Simulation summary

According to r2SCAN shifted to the HSE06 gap, Ho2O2Se (P-3m1) has a refractive index at 589 nm (across c) of 2.30 and a refractive index at 589 nm (along c) of 2.34.
According to r2SCAN shifted to the HSE06 gap + SOC, Tl3Bi2ScS6 (C2/m) has a refractive index at 589 nm (along c) of 4.44, a refractive index at 589 nm (perpendicular to the bc plane) of 4.54 and a refractive index at 589 nm (along b) of 4.57.
At the r2SCAN+U shifted to the HSE06 gap level, LiGd2MoO6 (C2/m) shows a refractive index at 589 nm (along b) of 2.31, a refractive index at 589 nm (at 10° from c) of 2.31 and a refractive index at 589 nm (at 24° from a) of 2.41.
At the r2SCAN shifted to the HSE06 gap level, Ca3AlN3 (Cmcm) shows a refractive index at 589 nm (along a) of 3.12, a refractive index at 589 nm (along b) of 2.49 and a refractive index at 589 nm (along c) of 2.51.
According to r2SCAN shifted to the HSE06 gap, PbCePa2O8 (I-4m2) has a refractive index at 589 nm (across c) of 2.50 and a refractive index at 589 nm (along c) of 2.44.
At the r2SCAN+rVV10 shifted to the HSE06 gap level, K2La2USe6 (C2/m) shows a refractive index at 589 nm (perpendicular to the ab plane) of 2.08, a refractive index at 589 nm (at 24° from a) of 2.29 and a refractive index at 589 nm (at 24° from b) of 2.29.
At the r2SCAN shifted to the HSE06 gap level, SrTiV2O8 (C2/c) shows a refractive index at 589 nm (perpendicular to the ab plane) of 2.12, a refractive index at 589 nm (along b) of 2.14 and a refractive index at 589 nm (along a) of 2.16.
At the r2SCAN+U shifted to the HSE06 gap level, MnHfO4 (P2/c) shows a refractive index at 589 nm (along b) of 2.43, a refractive index at 589 nm (at 37° from c) of 2.45 and a refractive index at 589 nm (at 44° from a) of 2.58.
According to r2SCAN shifted to the HSE06 gap, Na5CuO2Te (P4/mmm) has a refractive index at 589 nm (across c) of 1.96 and a refractive index at 589 nm (along c) of 2.00.
According to r2SCAN shifted to the HSE06 gap + SOC, Pa2O4Se (R-3m) has a refractive index at 589 nm (across c) of 3.39 and a refractive index at 589 nm (along c) of 3.62.
At the r2SCAN+rVV10 shifted to the HSE06 gap level, Sr2Ca2Sb2O (I4/mmm) shows a refractive index at 589 nm (across c) of 3.16 and a refractive index at 589 nm (along c) of 3.07.
At the r2SCAN+rVV10 shifted to the HSE06 gap level, GaC3NH12 (R3m) shows a refractive index at 589 nm (across c) of 1.60 and a refractive index at 589 nm (along c) of 1.59.
At the r2SCAN shifted to the HSE06 gap + SOC level, beta-silver bismuth selenide shows a refractive index at 589 nm (across c) of 5.90 and a refractive index at 589 nm (along c) of 6.28.
According to r2SCAN shifted to the HSE06 gap, Mg3Nb2O8 (C2/m) has a refractive index at 589 nm (at 53° from a) of 1.92, a refractive index at 589 nm (at 32° from c) of 1.95 and a refractive index at 589 nm (along b) of 1.96.
According to r2SCAN shifted to the HSE06 gap, FrSr2Ta3O10 (P4/mmm) has a refractive index at 589 nm (across c) of 1.99 and a refractive index at 589 nm (along c) of 2.04.
At the r2SCAN+U+rVV10 shifted to the HSE06 gap level, Ag2VCl5 (Imm2) shows a refractive index at 589 nm (along a) of 1.94, a refractive index at 589 nm (along b) of 2.06 and a refractive index at 589 nm (along c) of 2.16.
According to r2SCAN shifted to the HSE06 gap + SOC, Cs2PbIBrCl2 (I4mm) has a refractive index at 589 nm (across c) of 2.06 and a refractive index at 589 nm (along c) of 2.08.
At the r2SCAN shifted to the HSE06 gap level, NH4Ge3O4(BO4) (P-1) shows a refractive index at 589 nm (at 42° from a) of 1.65, a refractive index at 589 nm (at 40° from b) of 1.65 and a refractive index at 589 nm (at 30° from c) of 1.66.
At the r2SCAN shifted to the HSE06 gap + SOC level, Cs2PbI2Br2 (I4/mmm) shows a refractive index at 589 nm (across c) of 2.14 and a refractive index at 589 nm (along c) of 2.21.
At the r2SCAN shifted to the HSE06 gap level, Ca4Bi2O9 (P2_1/c) shows a refractive index at 589 nm (at 49° from c) of 2.18, a refractive index at 589 nm (along b) of 2.18 and a refractive index at 589 nm (at 24° from a) of 2.22.
At the r2SCAN shifted to the HSE06 gap level, Lu2Mo3O12 (Pbcn) shows a refractive index at 589 nm (along a) of 1.83, a refractive index at 589 nm (along b) of 1.84 and a refractive index at 589 nm (along c) of 1.83.
According to r2SCAN+rVV10 shifted to the HSE06 gap, CuZn2F8 (P-1) has a refractive index at 589 nm (at 29° from a) of 1.88, a refractive index at 589 nm (at 39° from c) of 2.58 and a refractive index at 589 nm (at 29° from b) of 2.80.
At the r2SCAN+rVV10 shifted to the HSE06 gap level, Ca5Al2Sb6 (Pbam) shows a refractive index at 589 nm (along a) of 3.98, a refractive index at 589 nm (along b) of 3.98 and a refractive index at 589 nm (along c) of 3.93.
According to r2SCAN+rVV10 shifted to the HSE06 gap, IrSCl (P3m1) has a refractive index at 589 nm (across c) of 3.35 and a refractive index at 589 nm (along c) of 2.61.
At the r2SCAN+rVV10 shifted to the HSE06 gap level, C3H2KN5O5 (P21/c) shows a refractive index at 589 nm (along b) of 1.72, a refractive index at 589 nm (at 11° from a) of 1.90 and a refractive index at 589 nm (at 23° from c) of 1.98.
According to r2SCAN+U shifted to the HSE06 gap, Zn2Al3CrO8 (R-3m) has a refractive index at 589 nm (across c) of 1.82 and a refractive index at 589 nm (along c) of 1.87.
At the r2SCAN shifted to the HSE06 gap level, TlFeVSe3 (P2_1/m) shows a refractive index at 589 nm (at 6° from c) of 3.50, a refractive index at 589 nm (along b) of 3.39 and a refractive index at 589 nm (nearly perpendicular to the bc plane) of 3.63.
At the r2SCAN shifted to the HSE06 gap level, BaBiNbO6 (P-31c) shows a refractive index at 589 nm (across c) of 2.23 and a refractive index at 589 nm (along c) of 2.00.
At the r2SCAN+rVV10 shifted to the HSE06 gap level, GdScS2I2 (Pmm2) shows a refractive index at 589 nm (along a) of 2.50, a refractive index at 589 nm (along b) of 2.41 and a refractive index at 589 nm (along c) of 2.35.
At the r2SCAN+rVV10 shifted to the HSE06 gap level, Rb3KAu2Bi2 (Pm) shows a refractive index at 589 nm (at 34° from a) of 3.17, a refractive index at 589 nm (along b) of 4.64 and a refractive index at 589 nm (at 52° from c) of 5.07.
At the r2SCAN shifted to the HSE06 gap + SOC level, Pb2I3Br (P6_3mc) shows a refractive index at 589 nm (across c) of 2.91 and a refractive index at 589 nm (along c) of 2.70.
At the r2SCAN shifted to the HSE06 gap level, Ag5AuF8 (I-4) shows a refractive index at 589 nm (across c) of 2.29 and a refractive index at 589 nm (along c) of 2.21.